Simulation summary

At the r2SCAN level, Fe<sub>6</sub>Pd<sub>5</sub>Pt intermetallic [Immm] shows an elastic stiffness constant C<sub>44</sub> of 96.6 GPa, an elastic stiffness constant C<sub>55</sub> of 120 GPa and an elastic stiffness constant C<sub>66</sub> of 94.6 GPa.
At the r2SCAN+U level, V4OF11 [P1] shows an elastic stiffness constant C<sub>44</sub> of 24.6 GPa, an elastic stiffness constant C<sub>55</sub> of 25.6 GPa, an elastic stiffness constant C<sub>66</sub> of 86.2 GPa, an elastic stiffness constant C<sub>14</sub> of -9.0 GPa, an elastic stiffness constant C<sub>15</sub> of -0.9 GPa and an elastic stiffness constant C<sub>16</sub> of -0.1 GPa.
At the r2SCAN level, Ca<sub>2</sub>Ag<sub>3</sub>Zn<sub>4</sub>In intermetallic [P-4m2] shows an elastic stiffness constant C<sub>11</sub> of 62.8 GPa, an elastic stiffness constant C<sub>12</sub> of 61.2 GPa, an elastic stiffness constant C<sub>13</sub> of 58.6 GPa, an elastic stiffness constant C<sub>33</sub> of 88.2 GPa, an elastic stiffness constant C<sub>44</sub> of 16.6 GPa and an elastic stiffness constant C<sub>66</sub> of 22.3 GPa.
At the r2SCAN level, Zr<sub>4</sub>Co<sub>3</sub>Cu intermetallic [Pmm2] (remark: elastically unstable) shows an elastic stiffness constant C<sub>44</sub> of 61.2 GPa, an elastic stiffness constant C<sub>55</sub> of -26.2 GPa and an elastic stiffness constant C<sub>66</sub> of 68.3 GPa.
According to r2SCAN+U, NaTiP<sub>2</sub>O<sub>7</sub> [P2<sub>1</sub>/c] has an elastic stiffness constant C<sub>46</sub> of -15.3 GPa.
At the r2SCAN level, ZrFeAl intermetallic [Imma] shows an elastic stiffness constant C<sub>11</sub> of 268 GPa, an elastic stiffness constant C<sub>12</sub> of 49.3 GPa, an elastic stiffness constant C<sub>13</sub> of 45.2 GPa, an elastic stiffness constant C<sub>22</sub> of 236 GPa, an elastic stiffness constant C<sub>23</sub> of 84.3 GPa and an elastic stiffness constant C<sub>33</sub> of 210 GPa.
According to r2SCAN, LaAsP4 [P21/m] has an elastic stiffness constant C<sub>46</sub> of -7.4 GPa.
At the r2SCAN level, V<sub>2</sub>Ga<sub>2</sub>Al<sub>7</sub> intermetallic [C2/m] shows an elastic stiffness constant C<sub>44</sub> of 67.9 GPa, an elastic stiffness constant C<sub>55</sub> of 48.4 GPa, an elastic stiffness constant C<sub>66</sub> of 67.8 GPa, an elastic stiffness constant C<sub>15</sub> of -13.7 GPa and an elastic stiffness constant C<sub>25</sub> of -3.7 GPa.